Ir5BeGa4 [P4/mmm] was studied in DFT (r2SCAN), where its volume-specific absorption cross-section σ$_{abs}$/V of a small sphere in H₂O (400–700 nm) equals 15 μm²/μm³ and its volume-specific absorption cross-section σ$_{abs}$/V of a small sphere in H₂O (700–1350 nm) equals 6.9 μm²/μm³. Within r2SCAN+rVV10, C$_5$H$_5$BrN$_2$ [P2$_1$/c, monoclinic] is found to have a zz component of the Br electric-field-gradient tensor in its principal axis system of 72.3 ×10²¹ V/m², a η of the EFG at Br of 0.06, a magnitude of the Br quadrupole coupling constant of 539 MHz and a highest NQR transition frequency for Br of 270 MHz. MgNiCo$_5$O$_{12}$ [P1, triclinic] was studied in r2SCAN+U+rVV10 shifted to the HSE06 gap, where its theoretical optical absorption onset relative to E$_g$ equals 0.12 eV, its direct-transition absorption onset at α = 10 × 10⁴ cm⁻¹ equals 2.70 eV, its α$_{dir}$(589 nm) equals 0.00 per μm and its η$_{max}$ of an ideal 0.5 μm thick solar cell (direct transitions only) equals 10.1 %. Within PBEsol on HSE06 bands, electron carriers in orthorhombic magnesium silicon nitride is found to have a highest phonon energy ħω_max of 129 meV. Within DFT (r2SCAN), RbNa2As [Pmmn] is found to have a Debye temperature derived from elastic moduli of 190.1 K. Within DFT (r2SCAN), Ca$_2$Ni$_3$PtP$_4$ [P$\bar{4}$m2, tetragonal] is found to have an ε″ (interband, 0.5 eV) of 49, an ε″ (interband, 0.75 eV) of 37, an ε″ (interband, 1 eV) of 40, an ε″ (interband, 1.25 eV) of 25, an ε″ (interband, 1.5 eV) of 21 and an ε″ (interband, 2 eV) of 13. Within r2SCAN+rVV10, Pm-3n V3Sb(100) on I4/mcm Mo5Si3(100) is found to have a work of separation W$_{sep}$ of 4.21 J/m^2, a smallest cross-interface atomic separation of 2.34 Å and a contact potential difference Φ(film) − Φ(substrate) of -0.90 eV. Sc$_5$MgCo$_4$ [P4/mmm, tetragonal] was studied in DFT (r2SCAN), where its total magnetic moment per atom equals 0.1 Bohr magnetons per atom. Within DFT (r2SCAN), Sr$_2$CuNiN$_2$ [Pmmm, orthorhombic] is found to have a L* (CIELAB colour) of 58, a CIELAB a* of -1, a colour coordinate b* of 0.00 and a chroma C* of 1. CaMg3In2 [C2/m] was studied in DFT (r2SCAN), where its zz component of the Ca electric-field-gradient tensor in its principal axis system equals 0.62 ×10²¹ V/m², its η of the EFG at Ca equals 0.21, its magnitude of the Ca quadrupole coupling constant equals 0.608 MHz and its highest NQR transition frequency for Ca equals 0.130 MHz. Within PET-MAD-S 1.6 (machine-learned potential), K$_3$Lu$_3$Se$_4$S$_2$ [C2/m, monoclinic] is found to have a Voigt–Reuss–Hill shear modulus of 26.03 GPa, an E$_{Hill}$ of 64.56 GPa, a maximum phonon frequency at Γ (simulation cell) of 246.7 cm^-1, a KLuSe$_2$–KLuS$_2$ mixing energy (P$\bar{3}$m1 endmembers as reference) of 5.092 meV/atom, a VRH Poisson's ratio of 0.240 and a longitudinal wave velocity of the polycrystalline aggregate of 3.817 km s⁻¹. Within DFT (r2SCAN), W$_2$Mo$_3$Si$_3$ [Ibam, orthorhombic] is found to have an avg. Im ε$_{inter}$ for λ from 800 to 2500 nm of 60. Electrons in CaP3 [P-1] was studied in r2SCAN + spin-orbit coupling (remark: The undoped crystal's own electrons and holes change the coefficient by 10 μV/K or more up to 10¹⁹ per cm³ at 300 K, up to 10¹⁹ at 600 K and up to 10²⁰ at 900 K, and the second set's often at heavier doping and lower temperature too. Those values hang on the gap, and on giving electrons and holes the same relaxation time. r2SCAN usually makes a gap too narrow. HSE06 gives these bands a gap of 0.33 eV), where its thermoelectric power (TEP) at 600 K with doping of 1e+18 per cubic centimetre equals -4 μV/K, its thermoelectric power (TEP) at 600 K with doping of 1e+19 per cubic centimetre equals -54 μV/K and its thermoelectric power (TEP) at 600 K with doping of 1e+20 per cubic centimetre equals -74 μV/K. Within HSE06 + spin-orbit coupling, p-type carriers in hexaboron monoxide (B$_6$O) [R$\bar{3}$m, rhombohedral] is found to have a thermoelectric power (TEP) at 600 K with doping of 1e+18 per cubic centimetre of 618 μV/K, a thermoelectric power (TEP) at 600 K with doping of 1e+19 per cubic centimetre of 421 μV/K, a thermoelectric power (TEP) at 600 K with doping of 1e+20 per cubic centimetre of 235 μV/K and a thermoelectric power (TEP) at 600 K with doping of 1e+21 per cubic centimetre of 97 μV/K. La$_3$Pd$_4$Ag$_2$ [C2/m, monoclinic] was studied in DFT (r2SCAN), where its bare plasma frequency ω$_{pl}$ equals 2.85 eV, its v$_F$,rms equals 3.74 ×10⁵ m/s, its ρλ equals 24.2 ×10⁻¹⁶ Ω m², its ω$_p$,min equals 2.37 eV, its maximum plasma frequency equals 3.16 eV and its resistivity scaling figure of merit ρλ for the best axis equals 20.7 ×10⁻¹⁶ Ω m². CaBi2F12 [P-1] was studied in r2SCAN+rVV10, where its mean Ca on-site force constant equals 143 N/m, its mean Bi on-site force constant equals 651 N/m and its mean F on-site force constant equals 131 N/m.